Simulation summary

CuAsS2 (Pna21) was studied in r2SCAN, where its me* (DOS) equals 0.69 m_0, its effective density of states in the conduction band at room temperature equals 1.4e+19 cm⁻³, its energy distance from the lowest conduction band to the next equals 0.48 eV, its effective mass (holes) equals 1.2 m_0, its density of states effective mass of holes equals 1.8 m_0 and its hole effective density of states (Nv) at room temperature equals 5.9e+19 cm⁻³.

Within r2SCAN, SrIn₂Si₂O₈ (P2₁/c) is found to have a me* (DOS) of 0.47 m_0, an effective density of states in the conduction band at room temperature of 8.2e+18 cm⁻³, an energy distance from the lowest conduction band to the next of 1.43 eV, an effective mass (holes) of 5.9 m_0, a density of states effective mass of holes of 12 m_0 and a hole effective density of states (Nv) at room temperature of 1.1e+21 cm⁻³.

RbLiPaBr₆ (P-31c) was studied in r2SCAN+rVV10, where its me* (DOS) equals 20 m_0, its effective density of states in the conduction band at room temperature equals 2.2e+21 cm⁻³, its ΔE to next CB (same spin) equals 0.00 eV, its energy offset to the CBM of the other spin channel equals 0.41 eV, its density of states effective mass of holes equals 24 m_0 and its hole effective density of states (Nv) at room temperature equals 2.9e+21 cm⁻³.

Within r2SCAN+rVV10, C₁₇H₁₆O₂S (P-1) is found to have a me* (DOS) of 8.5 m_0, an effective density of states in the conduction band at room temperature of 6.2e+20 cm⁻³, an energy distance from the lowest conduction band to the next of 0.00 eV, an effective mass (holes) of 26 m_0, a density of states effective mass of holes of 11 m_0 and a hole effective density of states (Nv) at room temperature of 9.4e+20 cm⁻³.

Within r2SCAN, BiSbTeO₆ (P-31c) is found to have a me* (DOS) of 0.52 m_0, an effective density of states in the conduction band at room temperature of 9.4e+18 cm⁻³, an energy distance from the lowest conduction band to the next of 0.65 eV, an effective mass (holes) of 1.2 m_0, a density of states effective mass of holes of 1.3 m_0 and a hole effective density of states (Nv) at room temperature of 3.5e+19 cm⁻³.

NaNi₃O₆ (C2/m) was studied in r2SCAN+U, where its me* (DOS) equals 3.1 m_0, its effective density of states in the conduction band at room temperature equals 1.3e+20 cm⁻³, its ΔE to next CB (same spin) equals 0.16 eV, its energy offset to the CBM of the other spin channel equals 0.28 eV, its effective mass (holes) equals 17 m_0 and its density of states effective mass of holes equals 17 m_0.

C₁₅H₁₈N₂O₄S (P-1) was studied in r2SCAN+rVV10, where its me* (DOS) equals 8.0 m_0, its effective density of states in the conduction band at room temperature equals 5.6e+20 cm⁻³, its energy distance from the lowest conduction band to the next equals 0.08 eV, its effective mass (holes) equals 22 m_0, its density of states effective mass of holes equals 13 m_0 and its hole effective density of states (Nv) at room temperature equals 1.1e+21 cm⁻³.

AgInHfS₄ (Imma) was studied in r2SCAN, where its me* (DOS) equals 0.38 m_0, its effective density of states in the conduction band at room temperature equals 6e+18 cm⁻³, its energy distance from the lowest conduction band to the next equals 0.43 eV, its effective mass (holes) equals 0.79 m_0, its density of states effective mass of holes equals 1.1 m_0 and its hole effective density of states (Nv) at room temperature equals 3e+19 cm⁻³.